1. MnCoFe2 (P4/mmm), +1.5% uniaxial strain along [001]: PBEsol+DMFT largest lasting magnetic moment of any d shell in the paramagnetic regime 1.758 μB, largest instantaneous d-shell magnetic moment 2.527 μB